First-principles data

* FeICl5 in No. 15: r2SCAN+U+rVV10 magnetic moment per formula unit 4.00 μB
* BaRuGa3 in Pm-3m: r2SCAN meta-GGA magnetic moment per formula unit 0.00 μB
* MnNi2Al in No. 225: DFT (PBEsol) magnetic moment per formula unit 4.06 μB
* B2 TiCo in Pm-3m: HSE06 hybrid DFT (remark: doubtful) magnetic moment per formula unit 0.94 μB
* Ba4CoFeN4 in No. 123: r2SCAN meta-GGA (remark: the magnetic order is undecided) magnetic moment per formula unit 5.0 μB
* tetragonal perovskite KMnF3 in No. 140: r2SCAN+rVV10 magnetic moment per formula unit 0.00 μB
* CoMoN2 in No. 186: DFT-LDA (remark: another spin order may be lower) magnetic moment per formula unit 0.70 μB
* Er5OsGe3 in No. 193: r2SCAN meta-GGA (remark: 4f moments left out) magnetic moment per formula unit 0.00 μB
* Sr2InRuO6 in No. 148: r2SCAN meta-GGA magnetic moment per formula unit 0.00 μB
* PbNdV2O5 in No. 123: SCAN (remark: another spin order may be lower) magnetic moment per formula unit 6.27 μB
* YH in Fm-3m: r2SCAN meta-GGA magnetic moment per formula unit 0.00 μB
* Sr5Al5Sn in No. 187: r2SCAN meta-GGA magnetic moment per formula unit 0.00 μB